Simulation summary

We ran HSE06+D3 on GaSn₃I₅Cl₄ (space group #147) and found that its volume of the conventional unit cell is 925.9 Å³ and its number of formula units Z is 2.
When ZrIrSi (space group #189) is calculated with r2SCAN, the volume of the conventional unit cell is 143.6 Å³ and the number of formula units Z is 3.
When palladium (space group #225) is calculated with LDA, the volume of the conventional unit cell is 56.71 Å³ and the number of atoms in the cell is 4.
We ran r2SCAN on Sc₂FeRu (space group #225) and found that its volume of the conventional unit cell is 265.8 Å³ and its number of atoms in the cell is 16.
When Ba6RhSe2I3 (space group C2/m) is calculated with r2SCAN+rVV10, the volume of the conventional unit cell (24 atoms) is 946.8 Å³.
We ran PBE on antiperovskite Mn3AgN (space group Pm-3m) and found that its volume of the conventional unit cell (Z = 1) is 62.10 Å³.
When GaAl₂PSb₂ (space group #44) is calculated with PBEsol, the volume of the conventional unit cell is 309.5 Å³ and the number of formula units Z is 2.
We ran HSE06 on Ga₃AlPAs₃ (space group #38) and found that its volume of the conventional unit cell is 356.6 Å³ and its number of formula units Z is 2.
When WPd₄ (space group #87) is calculated with EAM (force field), the volume of the conventional unit cell is 155.5 Å³ and the number of atoms in the cell is 10.
We ran r2SCAN on CaSnTe2 (space group P4/mmm) and found that its volume of the conventional unit cell is 130.9 Å³, its number of atoms in the cell is 4 and its volume per atom is 32.72 Å³.
We ran SevenNet-l3i5 (machine-learned potential) on Ti₂Pb₃C₃Sn₂ (space group #160) and found that its volume of the conventional unit cell (hexagonal axes, Z = 3) is 639.1 Å³ and its volume per atom is 21.30 Å³.
We ran r2SCAN+rVV10 on As₂SO₆ (space group #18) and found that its volume of the conventional unit cell (18 atoms) is 251.1 Å³.
We ran r2SCAN on HfNi2Ga (space group Fm-3m) and found that its volume of the conventional unit cell is 217.6 Å³, its number of formula units Z is 4 and its volume per atom is 13.60 Å³.
When Ti2HF (space group P-4m2) is calculated with PBE, the volume of the conventional unit cell is 46.00 Å³ and the number of atoms in the cell is 4.
We ran r2SCAN on Zr₄Ti₃SnO₁₆ (space group #25) and found that its volume of the conventional unit cell is 285.3 Å³ and its number of formula units Z is 1.
We ran MACE-MPA-0 (machine-learned potential) on WMo₂Ni (space group #123) and found that its volume of the conventional unit cell is 58.15 Å³ and its number of atoms in the cell is 4.